Calculated properties

Formula & Space group & Case & Functional & Result \\
\hline
BaMoO4 & I41/a & at 16 GPa & PET-MAD-S 1.6 (machine-learned potential) & isotropic shear modulus μ (Hill approximation) 18.54 GPa; E$_{VRH}$ 52.93 GPa; single-crystal elastic constant C11 166.5 GPa; single-crystal elastic constant C12 148.3 GPa; single-crystal elastic constant C13 95.99 GPa; single-crystal elastic constant C33 126.8 GPa \\
ordered Mg$_{0.2}$Zn$_{0.8}$Se & R3m & - & PET-OMAD-S+D3(BJ) (machine-learned potential) & isotropic shear modulus μ (Hill approximation) 23.46 GPa; E$_{VRH}$ 62.63 GPa; single-crystal elastic constant C11 102.0 GPa; single-crystal elastic constant C12 46.55 GPa; single-crystal elastic constant C13 39.90 GPa; single-crystal elastic constant C33 111.6 GPa \\
Ta2NbSiC4 & P3m1 & - & PET-OMAD-S (machine-learned potential) & isotropic shear modulus μ (Hill approximation) 72.94 GPa; E$_{VRH}$ 196.1 GPa; single-crystal elastic constant C11 317.9 GPa; single-crystal elastic constant C12 144.2 GPa; single-crystal elastic constant C13 148.5 GPa; single-crystal elastic constant C33 373.7 GPa \\
Co4As2P2SeS3 & P1 & - & PET-OMat-S (machine-learned potential) & isotropic shear modulus μ (Hill approximation) 100.9 GPa; E$_{VRH}$ 243.1 GPa; ω$_{max}$(Γ) of the simulation cell 404.5 1/cm; ΔE$_{mix}$ vs. R3 Co$_{4}$P$_{4}$SeS$_{3}$ and R3 Co$_{4}$As$_{4}$SeS$_{3}$ 2.191 meV/atom; Poisson's ratio (Voigt–Reuss–Hill average) 0.204; aggregate compressional wave velocity V$_{P}$ 6.693 km/s \\
Ga3AlP2As2 & Fmm2 & - & GFN1-xTB (tight binding) & isotropic shear modulus μ (Hill approximation) 32.56 GPa; E$_{VRH}$ 82.70 GPa; Poisson's ratio (Voigt–Reuss–Hill average) 0.270; Vickers hardness (empirical model) 4.917 GPa; aggregate compressional wave velocity V$_{P}$ 5.022 km/s; transverse wave speed c$_{T}$ in a polycrystalline solid 2.819 km/s \\
Cu4Hg2Ge2Te7S & P1 & - & PET-OMAD-S+D3(BJ) (machine-learned potential) & isotropic shear modulus μ (Hill approximation) 19.14 GPa; E$_{VRH}$ 51.80 GPa; ω$_{max}$(Γ) of the simulation cell 335.8 1/cm; ΔE$_{mix}$ vs. Pmn21 Cu$_{2}$HgGeS$_{4}$ and Pmn21 Cu$_{2}$HgGeTe$_{4}$ 6.762 meV/atom; Poisson's ratio (Voigt–Reuss–Hill average) 0.353; aggregate compressional wave velocity V$_{P}$ 3.492 km/s \\
In$_{2}$Al$_{5}$P$_{3}$Bi$_{4}$ & R3m & - & PET-OMat-S (machine-learned potential) & isotropic shear modulus μ (Hill approximation) 21.92 GPa; E$_{VRH}$ 56.68 GPa; single-crystal elastic constant C11 74.84 GPa; single-crystal elastic constant C12 30.22 GPa; single-crystal elastic constant C13 27.86 GPa; single-crystal elastic constant C33 90.60 GPa \\
SiGe & P63mc & - & MACE-MPA-0 (machine-learned potential) & isotropic shear modulus μ (Hill approximation) 43.90 GPa; E$_{VRH}$ 110.3 GPa; single-crystal elastic constant C11 136.9 GPa; single-crystal elastic constant C12 51.32 GPa; single-crystal elastic constant C13 37.48 GPa; single-crystal elastic constant C33 153.8 GPa \\
Be$_{2}$Si$_{2}$P$_{3}$Bi & C2 & - & PET-OMAD-S (machine-learned potential) & isotropic shear modulus μ (Hill approximation) 50.70 GPa; E$_{VRH}$ 125.8 GPa; Poisson's ratio (Voigt–Reuss–Hill average) 0.241; aggregate compressional wave velocity V$_{P}$ 5.929 km/s; transverse wave speed c$_{T}$ in a polycrystalline solid 3.463 km/s; θ$_{D}$ from elastic constants 432.6 K \\
MgZn$_{2}$CdTe$_{4}$ & Pm & - & PET-MAD-S 1.6 (machine-learned potential) & isotropic shear modulus μ (Hill approximation) 17.65 GPa; E$_{VRH}$ 46.36 GPa; Poisson's ratio (Voigt–Reuss–Hill average) 0.313; aggregate compressional wave velocity V$_{P}$ 3.547 km/s; transverse wave speed c$_{T}$ in a polycrystalline solid 1.851 km/s; θ$_{D}$ from elastic constants 195.6 K \\
Li3AlGa2O6 & C2/m & - & MACE-MPA-0 (machine-learned potential) & isotropic shear modulus μ (Hill approximation) 87.62 GPa; E$_{VRH}$ 217.0 GPa; Poisson's ratio (Voigt–Reuss–Hill average) 0.238; aggregate compressional wave velocity V$_{P}$ 7.582 km/s; transverse wave speed c$_{T}$ in a polycrystalline solid 4.443 km/s; θ$_{D}$ from elastic constants 709.6 K \\
VSi & P213 & - & PET-OMAD-S (machine-learned potential) & isotropic shear modulus μ (Hill approximation) 66.46 GPa; E$_{VRH}$ 177.3 GPa; single-crystal elastic constant C11 306.2 GPa; single-crystal elastic constant C12 113.9 GPa; single-crystal elastic constant C44 51.70 GPa; Poisson's ratio (Voigt–Reuss–Hill average) 0.334 \\
KSeO$_{2}$Br & P2$_{1}$/m & - & r2SCAN & isotropic shear modulus μ (Hill approximation) 3.72 GPa; E$_{VRH}$ 10.17 GPa; Poisson's ratio (Voigt–Reuss–Hill average) 0.366; aggregate compressional wave velocity V$_{P}$ 2.367 km/s; transverse wave speed c$_{T}$ in a polycrystalline solid 1.087 km/s \\
NaAlSnPbO$_{6}$ & R3 & - & PBEsol & isotropic shear modulus μ (Hill approximation) 70.20 GPa; E$_{VRH}$ 178.4 GPa; single-crystal elastic constant C11 244.6 GPa; single-crystal elastic constant C12 102.8 GPa; single-crystal elastic constant C13 70.85 GPa; single-crystal elastic constant C33 202.1 GPa \\
Ta3Nb5Pt2 & Amm2 & - & MACE-MPA-0 (machine-learned potential) & isotropic shear modulus μ (Hill approximation) 53.88 GPa; E$_{VRH}$ 148.1 GPa; ω$_{max}$(Γ) of the simulation cell 213.9 1/cm; ΔE$_{mix}$ vs. Fmmm Nb$_{4}$Pt and Fmmm Ta$_{4}$Pt -0.670 meV/atom; Poisson's ratio (Voigt–Reuss–Hill average) 0.375; aggregate compressional wave velocity V$_{P}$ 4.523 km/s \\
RuCu$_{2}$Al$_{3}$ & P4/mmm & - & PET-OMat-S (machine-learned potential) & isotropic shear modulus μ (Hill approximation) 72.46 GPa; E$_{VRH}$ 185.2 GPa; single-crystal elastic constant C11 212.1 GPa; single-crystal elastic constant C12 110.3 GPa; single-crystal elastic constant C13 102.6 GPa; single-crystal elastic constant C33 196.6 GPa \\